Simulation summary

PBEsol predicts that baddeleyite TiO2 has a volume of the conventional unit cell (Z = 4) of 114.7 Å³ and a volume per atom of 9.560 Å³. r2SCAN predicts that orthorhombic U5B2C5 (Cmmm) has a cell volume of 336.0 Å³ and a number of atoms in the cell of 24.